Computed values

r2SCAN+rVV10 run on NaLiPbBr₄ (Imma) finished: mh* along c = 0.59 mₑ, hole mass along the a-axis = 2.2 mₑ, b-axis hole effective mass = 2.5 mₑ
PET-OMat-S (machine-learned potential) run on tetragonal lanthanum vanadate finished: min. optical phonon freq. at Γ (imag. as negative) = 102.6 cm^-1
r2SCAN run on La₆Sn₃O₂ (I4/mmm), under biaxial strain of +1.6% in the (001) plane finished: unit-cell parameter a = 4.999 Å, c = 26.27 Å, ρ_calc = 6.180 g/cc, mean nearest-neighbour (NN) spacing = 2.723 Å, distance from lanthanum to the closest atom in its first coordination shell = 2.414 Å, maximum distance from La to its first-shell neighbors = 2.559 Å
PBEsol + spin-orbit coupling run on ε-Ag₃Sn (Pmmn) finished: energy of the highest-frequency phonon mode = 20 meV
r2SCAN+rVV10 run on In₂Pu₂Br₇ (Cmmm) finished: net spin moment = 1.0 μ_B/atom
r2SCAN with HSE06 band edges run on ordered Mg₀.₂₅Cd₀.₇₅O (P-43m), Li_Mg defect, Δμ at the growth limit of lowest defect ΔHf (remark: further charges may be stable) finished: defect formation energy at mid-gap = 1.52 eV
r2SCAN+U run on K₃CeSb₂O₆ (P-3m1) finished: dNN(Sb–O) = 1.93 Å, dNN(Ce–O) = 2.37 Å, dNN(K–O) = 2.87 Å
PBEsol run on Ni4In3Sn3 (P2/m), 1 + 1 superlattice finished: atomic volume = 18 Å3/atom
r2SCAN+rVV10 run on PdPtSe₄ (C2/m) finished: avg. Bader charge (Pd) = 0.28 e, avg. Bader charge (Pt) = 0.15 e, avg. Bader charge (Se) = -0.11 e
r2SCAN run on Lu2C3N6 (R32), +2.25% biaxial strain in the (10-10) plane finished: min. optical phonon freq. at Γ (imag. as negative) = 94.82 cm^-1, relative permittivity εr (electronic contribution, averaged over directions) = 3.685, static refractive index n(0) averaged over directions = 1.920
HSE12s run on Pd4In3 (R-3), +0.75% uniaxial strain along [1-100] finished: computed Eg = 0.0 eV
HSE06 run on LiLa2LuSi2O8F2 (P21) finished: computed Eg = 6.6 eV